[r²SCAN with HSE06 band edges] Cr₃Si/InAlAs₂(001) interface (remark: this method failed a lab check: a barrier's change between two contacts on one III–V crystal; this method failed a lab check: a barrier's change between two nitrides or other such compounds on Si or Ge): barrier height ΦBn = 0.566 eV, barrier height ΦBp = 0.794 eV
[r²SCAN with HSE06 band edges] V3Si on Si(110): barrier height ΦBn = 0.41 eV, barrier height ΦBp = 0.71 eV